Computed values

PBEsol run on ordered Mg0.25Cd0.75Se (Cm, monoclinic) finished: average linear CTE at 300 K = 2.765 ppm/°C, macroscopic Grüneisen parameter at 300 K = 0.296, C_p at 300 K = 47.66 J/(mol K), S(298.15 K) = 81.90 J/(mol K)
PBEsol run on zinc-blende aluminum arsenide (AlAs), at 3 GPa finished: average linear CTE at 300 K = 2.339 ppm/°C, macroscopic Grüneisen parameter at 300 K = 0.362, C_p at 300 K = 43.70 J/(mol K), S(298.15 K) = 54.74 J/(mol K) [lab value: AlAs (F-43m) at ambient pressure: Grüneisen parameter 0.66 (high-temperature value, thermal expansion), heat capacity 46 J/(mol K) (single crystal); AlAs (cubic, F-43m) at ambient pressure: standard entropy 60.2 J/(mol K) (298 K); AlAs (sphalerite, F-43m) at ambient pressure: linear thermal expansion coefficient 5.2 10⁻⁶/K (300 to 1100 K, mean, from lattice parameter data)]